Computed values

When a random mixed crystal of Ba4NbTaO9 (No. 176) is calculated with DFT (r2SCAN), the mean nearest-neighbour Nb–O distance is 2.03 Å and the mean nearest-neighbour Ta–O distance is 2.02 Å.
When a random alloy of Ga0.745Al0.255As (F-43m) is calculated with DFT (r2SCAN), the mean nearest-neighbour Ga–As distance is 2.46 Å and the mean nearest-neighbour Al–As distance is 2.46 Å.
When a random mixed crystal of Ca4Ir0.75Pd0.25O6 (No. 167) is calculated with DFT (r2SCAN), the mean nearest-neighbour Ir–O distance is 2.03 Å and the mean nearest-neighbour Pd–O distance is 2.02 Å.
When a random mixed crystal of VxCr1−xSi2 (x = 0.5) (No. 180) is calculated with DFT (r2SCAN), the mean nearest-neighbour V–Si distance is 2.54 Å and the mean nearest-neighbour Cr–Si distance is 2.53 Å.